{"formula": "Mn2TeSe", "sg": "P3m1", "xc": "HSE06 hybrid DFT", "remark": "another spin order may be lower", "magnetic moment [μB/formula unit]": 10.00}
{"formula": "TcCl4", "sg": "No. 65", "xc": "r²SCAN+rVV10", "total magnetic moment per formula unit [μB]": 0.00}
{"formula": "Fe2MnSi", "sg": "No. 123", "xc": "optPBE-vdW", "total spin moment [μB/formula unit]": 5.98}
{"formula": "Co2SrAsN", "sg": "No. 63", "xc": "r2SCAN meta-GGA", "total magnetic moment [μB/formula unit]": 0.00}